[DFT (PBEsol)] Ti3InN (No. 221): cell volume V = 71.42 Å³, number of formula units Z = 1